We ran r²SCAN on SrMn2AsP (I4mm) and found that its bulk modulus is 53 GPa.
When Zr2Ti3Al (P-62c) is calculated with r²SCAN, the bulk modulus is 105 GPa.